Simulation summary

With PBEsol, we obtain for TiWCo₅RhAl₄ (Pmmm) a unit-cell volume (Z = 1) of 148.2 Å³. Calculations on Pt5Ag3 (R-3m) with MACE-MPA-0 (machine-learned potential) yield a unit cell volume (hexagonal axes) of 387.2 Å³ and a number of formula units Z of 3. Calculations on ZnSe (P63/mmc) with LAK yield a conventional cell volume (Z = 2) of 79.34 Å³. With PBEsol, we obtain for TaW₃Ir₂ (Cmmm) (remark: doubtful: it relaxed to a cell whose proportions differ from the given one's by over 8%) a unit cell volume (12 atoms) of 185.6 Å³. Calculations on GdCu₂Ge₂ (I4/mmm) with r²SCAN yield a cell volume V (10 atoms) of 168.8 Å³. Calculations on Na₂WSe₄ (P6̄2m) with MACE-MPA-0 (machine-learned potential) yield a unit cell volume of 500.2 Å³ and a number of atoms in the cell of 21. Calculations on ordered Mg₀.₄Cd₀.₆Se₀.₃S₀.₁Te₀.₆ (C2) with HSE06 yield a conventional cell volume of 1265 Å³ and a number of atoms in the cell of 40. Calculations on rock-salt rubidium iodide (Fm3̄m) with MACE-MPA-0 (machine-learned potential) yield a unit cell volume (8 atoms) of 414.0 Å³. With PET-MAD-S 1.6 (machine-learned potential), we obtain for rhombohedral aluminum carbide a conventional cell volume (hexagonal axes, 21 atoms) of 242.1 Å³ and a volume per atom of 11.53 Å³. With HSE03, we obtain for KSbTe₂ (R3m) a volume of the conventional unit cell (hexagonal axes, Z = 3) of 430.4 Å³. With r²SCAN, we obtain for SrAg₄Sn (F4̄3m) a unit-cell volume (Z = 4) of 515.4 Å³ and a volume per atom of 21.48 Å³. Calculations on gallium antimonate (GaSbO₄) (C2/m) with PBEsol yield a unit cell volume of 301.4 Å³ and a number of atoms in the cell of 24. Calculations on BaPdSb₂ (Cmcm) with HSE06 yield a unit cell volume (16 atoms) of 449.2 Å³. With r²SCAN, we obtain for Al₅As₃Se₃ (Pmm2) a unit cell volume (11 atoms) of 265.0 Å³. With r²SCAN, we obtain for Rb4Au2O (I4/mmm) a volume of the unit cell of 518.6 Å³ and a number of formula units Z of 2. With MACE-MPA-0 (machine-learned potential), we obtain for GeSiCSn (R3m) a volume of the unit cell (hexagonal axes, 12 atoms) of 226.2 Å³. Calculations on FrAuNpTe₃ (Cmcm) with r²SCAN+rVV10 yield a cell volume (Z = 4) of 860.4 Å³. Calculations on PdSCl (C2/m) with rev-vdW-DF2 yield a unit cell volume (12 atoms) of 256.0 Å³. Calculations on CdPbP₂ (I4̄2d) with r²SCAN yield a unit cell volume of 433.2 Å³, a number of formula units Z of 4 and a volume per atom of 27.07 Å³. With r²SCAN+rVV10, we obtain for MgPd₂Si (Pnma) a unit cell volume of 247.5 Å³ and a number of atoms in the cell of 16. With PBEsol, we obtain for BaCaSbF (P4/nmm) a unit cell volume (8 atoms) of 228.2 Å³. Calculations on Mg₄IrCu (I422) with PBEsol yield a cell volume of 214.4 Å³ and a number of formula units Z of 2. With HSE06, we obtain for HgGa4Sb4Te (R3m) a cell volume V (hexagonal axes) of 902.2 Å³ and a number of atoms in the cell of 30. Calculations on CsAgBr₂ (P4/nmm) with mBEEF yield a cell volume of 303.7 Å³, a number of atoms in the cell of 8 and a volume per atom of 37.96 Å³. With PBEsol, we obtain for Ti4Mn2Rh4Au2Al3Ga (Fmm2) a volume of the conventional unit cell of 893.4 Å³ and a number of formula units Z of 4. Calculations on Ni₂Co₃AgAl₆ (P3̄m1) with PBE yield a conventional cell volume (Z = 1) of 151.2 Å³. Calculations on In₄PAs₂Sb (R3m) with PBEsol yield a unit-cell volume (hexagonal axes) of 696.1 Å³ and a number of formula units Z of 3. Calculations on Dy₉H₁₁S₈ (R3̄m) with r²SCAN+rVV10 yield a unit cell volume (hexagonal axes) of 2412 Å³ and a number of atoms in the cell of 168. With PET-OMat-S (machine-learned potential), we obtain for ordered Cd₀.₅Hg₀.₂₅Zn₀.₂₅S₀.₂₅Te₀.₇₅ (Amm2) a volume of the unit cell of 513.5 Å³, a number of atoms in the cell of 16 and a volume per atom of 32.09 Å³. Calculations on ZnAlBTe₄ (I4̄) with OFR2 yield a volume of the unit cell of 387.1 Å³ and a number of formula units Z of 2. Calculations on PaTe₂ (P3̄m1) with r²SCAN+rVV10 yield a unit cell volume of 115.3 Å³ and a number of atoms in the cell of 3. Calculations on LiRhAs (Pnma) with r²SCAN yield a volume of the conventional unit cell (12 atoms) of 185.0 Å³.